With GGA-PBEsol, we obtain for TiNb₂Pb (space group P4₂/mmc) a volume of the unit cell (Z = 2) of 147.6 Å³ and a volume per atom of 18.45 Å³.

Calculations on InGa₃Bi₄S₄ (space group P1) with BEEF-vdW yield a cell volume V of 374.5 Å³, a number of atoms in the cell of 12 and a volume per atom of 31.21 Å³.

Calculations on ZrTi₃N₄ (space group Pmmm) with MACE-MPA-0 (machine-learned potential) yield a unit cell volume of 82.61 Å³ and a number of formula units Z of 1.

Calculations on CaMgF₄ (space group P4/mmm) with revPBE yield a volume of the conventional unit cell of 76.39 Å³ and a number of formula units Z of 1.

Calculations on InGaN₂ (space group P3m1) with B1WC yield a unit-cell volume of 52.73 Å³ and a number of formula units Z of 1.

Calculations on CoCuAl₅ (space group Cm) with MACE-MPA-0 (machine-learned potential) yield a conventional cell volume of 200.0 Å³ and a number of atoms in the cell of 14.

Calculations on GaPON₂ (space group Cc) with r²SCAN yield a unit cell volume of 251.2 Å³ and a number of formula units Z of 4.

Calculations on CrB-type YbSi (space group Cmcm) with PET-OMat-S (machine-learned potential) yield a volume of the unit cell of 164.7 Å³, a number of formula units Z of 4 and a volume per atom of 20.59 Å³.